{"compound": "monoclinic La₂Se₄SrY", "space_group": "P2/m, #10", "method": "r²SCAN+rVV10", "average volume of strontium atoms by Bader partitioning [Å^3]": 18.2, "average volume of lanthanum atoms by Bader partitioning [Å^3]": 23.9, "average volume of yttrium atoms by Bader partitioning [Å^3]": 16.7, "average volume of selenium atoms by Bader partitioning [Å^3]": 33.9}
{"compound": "hexagonal Co₂In₃Sc₃Zn", "space_group": "P-6, #174", "method": "r2SCAN meta-GGA", "average volume of scandium atoms by Bader partitioning [Å^3]": 11.9, "average volume of cobalt atoms by Bader partitioning [Å^3]": 18.8, "average volume of zinc atoms by Bader partitioning [Å^3]": 22.0, "average volume of indium atoms by Bader partitioning [Å^3]": 23.0}
{"compound": "triclinic C₁₈H₈CuF₄N₂O₄", "space_group": "P-1, #2", "method": "r²SCAN+rVV10", "average volume of nitrogen atoms by Bader partitioning [Å^3]": 12.6, "average volume of hydrogen atoms by Bader partitioning [Å^3]": 5.9, "average volume of copper atoms by Bader partitioning [Å^3]": 10.9, "average volume of carbon atoms by Bader partitioning [Å^3]": 9.1, "average volume of oxygen atoms by Bader partitioning [Å^3]": 16.3, "average volume of fluorine atoms by Bader partitioning [Å^3]": 14.8}
{"compound": "orthorhombic La₈Rh₃Ru", "space_group": "C222, #21", "method": "r2SCAN meta-GGA", "average volume of lanthanum atoms by Bader partitioning [Å^3]": 33.7, "average volume of ruthenium atoms by Bader partitioning [Å^3]": 30.5, "average volume of rhodium atoms by Bader partitioning [Å^3]": 32.4}
{"compound": "CuAlTe2", "space_group": "Pm", "method": "r²SCAN+rVV10", "average volume of copper atoms by Bader partitioning [Å^3]": 15.7, "average volume of aluminum atoms by Bader partitioning [Å^3]": 7.5, "average volume of tellurium atoms by Bader partitioning [Å^3]": 41.1}
{"compound": "Sn2GeSe3", "space_group": "Immm", "method": "r²SCAN+rVV10", "average volume of tin atoms by Bader partitioning [Å^3]": 22.9, "average volume of germanium atoms by Bader partitioning [Å^3]": 19.2, "average volume of selenium atoms by Bader partitioning [Å^3]": 28.7}
{"compound": "rhombohedral Au₆Ba₂GaSi₂", "space_group": "R-3m, #166", "method": "r2SCAN meta-GGA", "average volume of barium atoms by Bader partitioning [Å^3]": 28.5, "average volume of gold atoms by Bader partitioning [Å^3]": 29.1, "average volume of gallium atoms by Bader partitioning [Å^3]": 14.7, "average volume of silicon atoms by Bader partitioning [Å^3]": 14.8}
{"compound": "monoclinic Ag₃Cl₂F₆Ir", "space_group": "C2/m, #12", "method": "r2SCAN meta-GGA", "average volume of silver atoms by Bader partitioning [Å^3]": 19.4, "average volume of iridium atoms by Bader partitioning [Å^3]": 11.7, "average volume of chlorine atoms by Bader partitioning [Å^3]": 25.8, "average volume of fluorine atoms by Bader partitioning [Å^3]": 13.4}
{"compound": "orthorhombic PSn₃V₁₂", "space_group": "Pmmm, #47", "method": "r2SCAN meta-GGA", "average volume of vanadium atoms by Bader partitioning [Å^3]": 12.4, "average volume of tin atoms by Bader partitioning [Å^3]": 22.0, "average volume of phosphorus atoms by Bader partitioning [Å^3]": 18.2}
{"compound": "orthorhombic CrEr₂S₄", "space_group": "Pca2₁, #29", "method": "r2SCAN meta-GGA", "average volume of erbium atoms by Bader partitioning [Å^3]": 14.7, "average volume of chromium atoms by Bader partitioning [Å^3]": 11.9, "average volume of sulfur atoms by Bader partitioning [Å^3]": 26.0}
{"compound": "Re2P", "space_group": "Pnma", "method": "r2SCAN meta-GGA", "average volume of rhenium atoms by Bader partitioning [Å^3]": 14.4, "average volume of phosphorus atoms by Bader partitioning [Å^3]": 12.2}
{"compound": "orthorhombic As₅SbY₇", "space_group": "Cmcm, #63", "method": "r²SCAN+rVV10", "average volume of yttrium atoms by Bader partitioning [Å^3]": 17.5, "average volume of antimony atoms by Bader partitioning [Å^3]": 46.0, "average volume of arsenic atoms by Bader partitioning [Å^3]": 33.7}
{"compound": "orthorhombic Al₈Au₅La₂Si₂", "space_group": "Cmmm, #65", "method": "r2SCAN meta-GGA", "average volume of lanthanum atoms by Bader partitioning [Å^3]": 21.9, "average volume of gold atoms by Bader partitioning [Å^3]": 35.9, "average volume of aluminum atoms by Bader partitioning [Å^3]": 8.2, "average volume of silicon atoms by Bader partitioning [Å^3]": 21.3}
{"compound": "orthorhombic Al₂MnY", "space_group": "Cmcm, #63", "method": "r2SCAN meta-GGA", "average volume of yttrium atoms by Bader partitioning [Å^3]": 16.4, "average volume of manganese atoms by Bader partitioning [Å^3]": 21.3, "average volume of aluminum atoms by Bader partitioning [Å^3]": 19.9}
{"compound": "monoclinic Cl₂Cs₂F₄U", "space_group": "C2/m, #12", "method": "r²SCAN+U", "average volume of cesium atoms by Bader partitioning [Å^3]": 37.7, "average volume of uranium atoms by Bader partitioning [Å^3]": 18.2, "average volume of chlorine atoms by Bader partitioning [Å^3]": 36.8, "average volume of fluorine atoms by Bader partitioning [Å^3]": 18.7}
{"compound": "Ba2Mg6Au3", "space_group": "P-62m", "method": "r2SCAN meta-GGA", "average volume of barium atoms by Bader partitioning [Å^3]": 28.8, "average volume of magnesium atoms by Bader partitioning [Å^3]": 15.3, "average volume of gold atoms by Bader partitioning [Å^3]": 48.0}
{"compound": "LaCuZn4", "space_group": "P-6m2", "method": "r2SCAN meta-GGA", "average volume of lanthanum atoms by Bader partitioning [Å^3]": 22.4, "average volume of copper atoms by Bader partitioning [Å^3]": 15.4, "average volume of zinc atoms by Bader partitioning [Å^3]": 16.5}
{"compound": "monoclinic MoO₉Sr₃Ti₂", "space_group": "C2/m, #12", "method": "r²SCAN+U", "average volume of strontium atoms by Bader partitioning [Å^3]": 15.8, "average volume of titanium atoms by Bader partitioning [Å^3]": 6.6, "average volume of molybdenum atoms by Bader partitioning [Å^3]": 9.9, "average volume of oxygen atoms by Bader partitioning [Å^3]": 12.6}
{"compound": "orthorhombic Cu₄Rh₃Ti₄", "space_group": "Immm, #71", "method": "r2SCAN meta-GGA", "average volume of titanium atoms by Bader partitioning [Å^3]": 9.7, "average volume of rhodium atoms by Bader partitioning [Å^3]": 19.0, "average volume of copper atoms by Bader partitioning [Å^3]": 13.9}
{"compound": "Ti6Pt5Zn", "space_group": "C2/m", "method": "r2SCAN meta-GGA", "average volume of titanium atoms by Bader partitioning [Å^3]": 10.1, "average volume of platinum atoms by Bader partitioning [Å^3]": 21.7, "average volume of zinc atoms by Bader partitioning [Å^3]": 15.2}
{"compound": "monoclinic Ag₂Cd₃Cl₈", "space_group": "C2/m, #12", "method": "r²SCAN+rVV10", "average volume of silver atoms by Bader partitioning [Å^3]": 21.3, "average volume of cadmium atoms by Bader partitioning [Å^3]": 16.0, "average volume of chlorine atoms by Bader partitioning [Å^3]": 27.9}
{"compound": "monoclinic GaSrZn", "space_group": "C2/m, #12", "method": "r2SCAN meta-GGA", "average volume of strontium atoms by Bader partitioning [Å^3]": 19.9, "average volume of zinc atoms by Bader partitioning [Å^3]": 23.9, "average volume of gallium atoms by Bader partitioning [Å^3]": 26.8}
{"compound": "BaMnCl4", "space_group": "I41/amd", "method": "r²SCAN+U+rVV10", "average volume of barium atoms by Bader partitioning [Å^3]": 26.2, "average volume of manganese atoms by Bader partitioning [Å^3]": 14.3, "average volume of chlorine atoms by Bader partitioning [Å^3]": 35.8}
{"compound": "monoclinic Co₃InLa₆", "space_group": "P2₁/m, #11", "method": "r2SCAN meta-GGA", "average volume of lanthanum atoms by Bader partitioning [Å^3]": 27.8, "average volume of cobalt atoms by Bader partitioning [Å^3]": 25.5, "average volume of indium atoms by Bader partitioning [Å^3]": 42.3}
{"compound": "cubic GeI₆PbRb₂", "space_group": "Fm-3m, #225", "method": "r²SCAN+rVV10", "average volume of rubidium atoms by Bader partitioning [Å^3]": 36.0, "average volume of lead atoms by Bader partitioning [Å^3]": 25.1, "average volume of germanium atoms by Bader partitioning [Å^3]": 18.2, "average volume of iodine atoms by Bader partitioning [Å^3]": 53.9}
{"compound": "MgHfNi2", "space_group": "P4/mmm", "method": "r2SCAN meta-GGA", "average volume of magnesium atoms by Bader partitioning [Å^3]": 6.0, "average volume of hafnium atoms by Bader partitioning [Å^3]": 13.6, "average volume of nickel atoms by Bader partitioning [Å^3]": 20.6}
{"compound": "C6H4Ag2N8", "space_group": "Pna21", "method": "r²SCAN+rVV10", "average volume of silver atoms by Bader partitioning [Å^3]": 20.6, "average volume of carbon atoms by Bader partitioning [Å^3]": 9.2, "average volume of nitrogen atoms by Bader partitioning [Å^3]": 12.5, "average volume of hydrogen atoms by Bader partitioning [Å^3]": 5.8}
{"compound": "rhombohedral GaP₃Se₄Y₈", "space_group": "R-3m, #166", "method": "r2SCAN meta-GGA", "average volume of yttrium atoms by Bader partitioning [Å^3]": 15.8, "average volume of gallium atoms by Bader partitioning [Å^3]": 32.8, "average volume of phosphorus atoms by Bader partitioning [Å^3]": 31.2, "average volume of selenium atoms by Bader partitioning [Å^3]": 32.5}
{"compound": "monoclinic Ag₂NpSc₂Se₆", "space_group": "C2/m, #12", "method": "r²SCAN+rVV10", "average volume of silver atoms by Bader partitioning [Å^3]": 19.6, "average volume of scandium atoms by Bader partitioning [Å^3]": 10.8, "average volume of neptunium atoms by Bader partitioning [Å^3]": 19.7, "average volume of selenium atoms by Bader partitioning [Å^3]": 31.2}
{"compound": "tetragonal Pd₆SrTi", "space_group": "P4/mmm, #123", "method": "r2SCAN meta-GGA", "average volume of strontium atoms by Bader partitioning [Å^3]": 15.1, "average volume of titanium atoms by Bader partitioning [Å^3]": 9.7, "average volume of palladium atoms by Bader partitioning [Å^3]": 18.1}
{"compound": "monoclinic Ga₈Mo₃", "space_group": "C2/m, #12", "method": "r2SCAN meta-GGA", "average volume of molybdenum atoms by Bader partitioning [Å^3]": 16.8, "average volume of gallium atoms by Bader partitioning [Å^3]": 14.4}
{"compound": "tetragonal Ba₂NiPd₃Sn₄", "space_group": "P-4m2, #115", "method": "r2SCAN meta-GGA", "average volume of barium atoms by Bader partitioning [Å^3]": 26.1, "average volume of nickel atoms by Bader partitioning [Å^3]": 18.3, "average volume of palladium atoms by Bader partitioning [Å^3]": 24.0, "average volume of tin atoms by Bader partitioning [Å^3]": 24.5}